Crystal	Symmetry	Method	Remark	Result
ZrMn₆AlIn₃Sn₂	No. 187	r2SCAN meta-GGA	-	volume of the unit cell 243.2 Å³; number of formula units Z 1
K₃NbSe₂Te₂	No. 42	HSE06 hybrid DFT	-	volume of the unit cell 1188 Å³; number of atoms in the cell 32; volume per atom 37.13 Å³
NbVIr₆	No. 187	AM05	-	volume of the conventional unit cell (Z = 1) 112.9 Å³
Cu₂AlGaS₄	No. 164	r2SCAN meta-GGA	-	cell volume (8 atoms) 151.4 Å³
Hf₂Co₃Al	No. 166	MS-B86bl	-	unit-cell volume (hexagonal axes, Z = 3) 248.7 Å³; volume per atom 13.81 Å³
TiVO3	R3c	r2SCAN meta-GGA	not the ground state	volume of the unit cell (hexagonal axes) 311.7 Å³; number of formula units Z 6; volume per atom 10.39 Å³
Al₃Mo₂Cu	No. 123	r2SCAN-L	-	unit cell volume (6 atoms) 89.04 Å³
Mg₂PtZn	No. 119	r2SCAN meta-GGA	-	unit cell volume 127.3 Å³; number of formula units Z 2
Hf₃Si₂	No. 127	optB86b-vdW	-	cell volume V 178.4 Å³; number of formula units Z 2
CsMo₂O₂(PO₄)(P₂O₇)	No. 4	r2SCAN+U	-	cell volume V (76 atoms) 1197 Å³
Ca2MgAu	Cmmm	PET-OMAD-S (machine-learned potential)	-	unit-cell volume 209.1 Å³; number of formula units Z 2
Hf₅Pt₄Au	No. 123	HSE06 hybrid DFT	-	unit-cell volume 185.7 Å³; number of formula units Z 1; volume per atom 18.57 Å³
Pd₃As	No. 82	r2SCAN meta-GGA	-	volume of the conventional unit cell (32 atoms) 489.9 Å³
Na₄RuPtSb₄	No. 12	BLYP	-	unit-cell volume (20 atoms) 554.2 Å³
Bi₂S₃	No. 166	DFT (PBEsol)	-	unit cell volume (hexagonal axes) 348.8 Å³; number of formula units Z 3
Au3TaSe4	P-43m	DFT-LDA	-	unit cell volume (8 atoms) 211.2 Å³